α-O4SnW, holes | r²SCAN+SOC (remark: The undoped crystal's own electrons and holes change the coefficient by 10 μV/K or more up to 10¹⁸ per cm³ at 900 K, and the second set's often at heavier doping and lower temperature too. Those values hang on the gap, and on giving electrons and holes the same relaxation time. r2SCAN usually makes a gap too narrow. HSE06 gives these bands a gap of 2.05 eV) | Seebeck coefficient at 600 K (doping 1e+18 per cm³) 778 μV/K | Seebeck coefficient at 600 K (doping 1e+19 per cm³) 580 μV/K | Seebeck coefficient at 600 K (doping 1e+20 per cm³) 382 μV/K | Seebeck coefficient at 600 K (doping 1e+21 per cm³) 186 μV/K
AlCuSeTe (Cc, #9), free carriers (electrons) | r²SCAN+SOC | Seebeck coefficient at 600 K (doping 1e+18 per cm³) -345 μV/K | Seebeck coefficient at 600 K (doping 1e+19 per cm³) -168 μV/K | Seebeck coefficient at 600 K (doping 1e+20 per cm³) -113 μV/K
LiO2Rh (Fd-3m, #227), holes | r²SCAN+SOC (remark: The undoped crystal's own electrons and holes change the coefficient by 10 μV/K or more up to 10¹⁸ per cm³ at 900 K, and the second set's often at heavier doping and lower temperature too. Those values hang on the gap, and on giving electrons and holes the same relaxation time. r2SCAN usually makes a gap too narrow. HSE06 gives these bands a gap of 3.38 eV; The holes are so heavy that they may hop rather than move in bands, which the calculation assumes) | Seebeck coefficient at 600 K (doping 1e+18 per cm³) 919 μV/K | Seebeck coefficient at 600 K (doping 1e+19 per cm³) 721 μV/K | Seebeck coefficient at 600 K (doping 1e+20 per cm³) 522 μV/K | Seebeck coefficient at 600 K (doping 1e+21 per cm³) 325 μV/K
GeNiZr (Pnma, #62), free carriers (electrons) | HSE06+SOC | Seebeck coefficient at 600 K (doping 1e+18 per cm³) -30 μV/K | Seebeck coefficient at 600 K (doping 1e+19 per cm³) -30 μV/K | Seebeck coefficient at 600 K (doping 1e+20 per cm³) -37 μV/K | Seebeck coefficient at 600 K (doping 1e+21 per cm³) -72 μV/K
S2Se3Sr6Te (C2/m, #12), free carriers (electrons) | HSE06+SOC | Seebeck coefficient at 600 K (doping 1e+18 per cm³) -577 μV/K | Seebeck coefficient at 600 K (doping 1e+19 per cm³) -380 μV/K | Seebeck coefficient at 600 K (doping 1e+20 per cm³) -192 μV/K | Seebeck coefficient at 600 K (doping 1e+21 per cm³) -52 μV/K
BeHg3Te4 (I-42m, #121), free carriers (electrons) | r²SCAN+SOC (remark: The undoped crystal's own electrons and holes change the coefficient by 10 μV/K or more up to 10¹⁸ per cm³ at 600 K and up to 10¹⁸ at 900 K, and the second set's often at heavier doping and lower temperature too. Those values hang on the gap, and on giving electrons and holes the same relaxation time. r2SCAN usually makes a gap too narrow. HSE06 gives these bands a gap of 0.60 eV) | Seebeck coefficient at 600 K (doping 1e+18 per cm³) -178 μV/K | Seebeck coefficient at 600 K (doping 1e+19 per cm³) -84 μV/K
AuFO (R-3, #148), free carriers (electrons) | HSE06+SOC | Seebeck coefficient at 600 K (doping 1e+18 per cm³) -702 μV/K | Seebeck coefficient at 600 K (doping 1e+19 per cm³) -503 μV/K | Seebeck coefficient at 600 K (doping 1e+20 per cm³) -306 μV/K | Seebeck coefficient at 600 K (doping 1e+21 per cm³) -113 μV/K
AgBiS8Y4 (R3m, #160), free carriers (electrons) | r²SCAN+SOC | Seebeck coefficient at 600 K (doping 1e+18 per cm³) -623 μV/K | Seebeck coefficient at 600 K (doping 1e+19 per cm³) -426 μV/K | Seebeck coefficient at 600 K (doping 1e+20 per cm³) -241 μV/K | Seebeck coefficient at 600 K (doping 1e+21 per cm³) -101 μV/K
Cs2Pd3Se4 (Fmmm, #69), holes | r²SCAN+SOC (remark: The undoped crystal's own electrons and holes change the coefficient by 10 μV/K or more up to 10¹⁸ per cm³ at 900 K, and the second set's often at heavier doping and lower temperature too. Those values hang on the gap, and on giving electrons and holes the same relaxation time. r2SCAN usually makes a gap too narrow. HSE06 gives these bands a gap of 1.80 eV) | Seebeck coefficient at 600 K (doping 1e+18 per cm³) 719 μV/K | Seebeck coefficient at 600 K (doping 1e+19 per cm³) 520 μV/K | Seebeck coefficient at 600 K (doping 1e+20 per cm³) 322 μV/K | Seebeck coefficient at 600 K (doping 1e+21 per cm³) 124 μV/K
GaSiTe (R-3m, #166), free carriers (electrons) | r²SCAN+SOC (remark: The undoped crystal's own electrons and holes change the coefficient by 10 μV/K or more up to 10¹⁸ per cm³ at 900 K, and the second set's often at heavier doping and lower temperature too. Those values hang on the gap, and on giving electrons and holes the same relaxation time. r2SCAN usually makes a gap too narrow. HSE06 gives these bands a gap of 1.08 eV) | Seebeck coefficient at 600 K (doping 1e+18 per cm³) -583 μV/K | Seebeck coefficient at 600 K (doping 1e+19 per cm³) -388 μV/K | Seebeck coefficient at 600 K (doping 1e+20 per cm³) -203 μV/K | Seebeck coefficient at 600 K (doping 1e+21 per cm³) -85 μV/K
AlGaP2 (R3m, #160), holes | r²SCAN+SOC | Seebeck coefficient at 600 K (doping 1e+18 per cm³) 652 μV/K | Seebeck coefficient at 600 K (doping 1e+19 per cm³) 454 μV/K | Seebeck coefficient at 600 K (doping 1e+20 per cm³) 262 μV/K | Seebeck coefficient at 600 K (doping 1e+21 per cm³) 98 μV/K
BaCu2S4Sn (C2, #5), holes | r²SCAN+SOC (remark: The undoped crystal's own electrons and holes change the coefficient by 10 μV/K or more up to 10¹⁸ per cm³ at 900 K, and the second set's often at heavier doping and lower temperature too. Those values hang on the gap, and on giving electrons and holes the same relaxation time. r2SCAN usually makes a gap too narrow. HSE06 gives these bands a gap of 2.13 eV) | Seebeck coefficient at 600 K (doping 1e+18 per cm³) 750 μV/K | Seebeck coefficient at 600 K (doping 1e+19 per cm³) 551 μV/K | Seebeck coefficient at 600 K (doping 1e+20 per cm³) 354 μV/K | Seebeck coefficient at 600 K (doping 1e+21 per cm³) 164 μV/K
Y3AsO7 (Cmcm), holes | r²SCAN+SOC | Seebeck coefficient at 600 K (doping 1e+18 per cm³) 663 μV/K | Seebeck coefficient at 600 K (doping 1e+19 per cm³) 465 μV/K | Seebeck coefficient at 600 K (doping 1e+20 per cm³) 271 μV/K | Seebeck coefficient at 600 K (doping 1e+21 per cm³) 107 μV/K
Mg2TaN3 (Cmc21), electrons | r²SCAN+SOC | Seebeck coefficient at 600 K (doping 1e+18 per cm³) -646 μV/K | Seebeck coefficient at 600 K (doping 1e+19 per cm³) -448 μV/K | Seebeck coefficient at 600 K (doping 1e+20 per cm³) -259 μV/K | Seebeck coefficient at 600 K (doping 1e+21 per cm³) -111 μV/K
HO2Tb (P21/m, #11), holes | r²SCAN+SOC | Seebeck coefficient at 600 K (doping 1e+18 per cm³) 690 μV/K | Seebeck coefficient at 600 K (doping 1e+19 per cm³) 492 μV/K | Seebeck coefficient at 600 K (doping 1e+20 per cm³) 297 μV/K | Seebeck coefficient at 600 K (doping 1e+21 per cm³) 128 μV/K
NaEr(PO4)F (C2/m), holes | HSE06 hybrid DFT (remark: The holes are so heavy that they may hop rather than move in bands, which the calculation assumes) | Seebeck coefficient at 600 K (doping 1e+18 per cm³) 862 μV/K | Seebeck coefficient at 600 K (doping 1e+19 per cm³) 664 μV/K | Seebeck coefficient at 600 K (doping 1e+20 per cm³) 465 μV/K | Seebeck coefficient at 600 K (doping 1e+21 per cm³) 267 μV/K